Simulation summary

nickel monotelluride (R-3m) by r2SCAN+rVV10 -> net magnetisation per formula unit 0.00 μB
MnFe2Ge3 (Cmmm) by DFT-r2SCAN -> net magnetisation per formula unit 0.00 μB
Ni5Pd4Cu2 (P-1) by DFT-r2SCAN -> net magnetisation per formula unit 4.74 μB
K2LiGaF6 (Fm-3m) by DFT-r2SCAN -> net magnetisation per formula unit 0.00 μB
cubic Laves phase cerium dialuminide by r2SCANh -> net magnetisation per formula unit 1.28 μB
NaScTe2 (P-3m1) by r2SCAN+rVV10 -> net magnetisation per formula unit 0.00 μB
Hf4Sn2B2C (R-3m) by DFT-r2SCAN -> net magnetisation per formula unit 0.00 μB
La3MgCo8 (R3m) by DFT-r2SCAN -> net magnetisation per formula unit 2.90 μB
Ca2HfSiO6 (P21/c) by DFT-r2SCAN -> net magnetisation per formula unit 0.00 μB
SrCaSn (Pnma) by DFT-r2SCAN -> net magnetisation per formula unit 0.00 μB
MnNbO4 (I-4m2) by DFT-r2SCAN -> net magnetisation per formula unit 2.00 μB
SbP3O9 (Cc) by DFT-HSE06 -> net magnetisation per formula unit 0.00 μB
Sr2BeSi2O7 (C2/c) by DFT-r2SCAN -> net magnetisation per formula unit 0.00 μB
FeCo2Pt (I-4m2) by DFT-r2SCAN -> net magnetisation per formula unit 7.11 μB
Mn4Rh4CoIr3Si4 (P-43m) by HISS (remark: another spin order may be lower) -> net magnetisation per formula unit 20.20 μB
Ni5Pt3Pd6Al2 (C2) by GAM (remark: doubtful; another spin order may be lower) -> net magnetisation per formula unit 4.49 μB
Cs2AgCoF6 (Fm-3m) by DFT-r2SCAN -> net magnetisation per formula unit 0.00 μB
La3GaO6 (Cmc21) by DFT-r2SCAN -> net magnetisation per formula unit 0.00 μB
Pb3As2 (R-3m) by optB86b-vdW -> net magnetisation per formula unit 0.00 μB
Ba5CaMo4O18 (C2) by DFT-HSE06 -> net magnetisation per formula unit 0.00 μB
TaFePd6 (P4/mmm) by DFT-r2SCAN -> net magnetisation per formula unit 3.97 μB
Ga3PTe3 (C2221) by DFT-r2SCAN -> net magnetisation per formula unit 0.00 μB
V2Si2O7 (Fd-3m) by DFT-r2SCAN (remark: the magnetic order is undecided) -> net magnetisation per formula unit 4.00 μB
TiFe2 (C2/m) by DFT-PBEsol (remark: not the ground state) -> net magnetisation per formula unit 0.00 μB